{"formula": "rhombohedral thorium(IV) nitride (0001)/tetragonal cadmium silicon arsenide (110) junction", "xc": "r2SCAN+rVV10 with HSE06 band edges", "valence offset (film less substrate) [eV]": -0.500, "conduction offset (film less substrate) [eV]": 0.281}
{"formula": "non-crystalline O0.6667Hf0.3333", "case": "Br_O", "xc": "DFT-HSE06", "remark": "this method failed its lab check; a learned potential made the glass; the carrier often lies away from the defect", "standard deviation over sites of the transition level above valence band (+1/0) [eV]": 0.22, "standard deviation over sites of the transition level above valence band (0/-1) [eV]": 0.39, "standard deviation over sites of the transition level above valence band (+1/-1) [eV]": 0.24}